DFT results

Formula; Symmetry; Functional; Conventional cell volume [Å³]; Number of formula units Z
rock-salt LiCl; Fm-3m; r²SCAN; 133.6; 4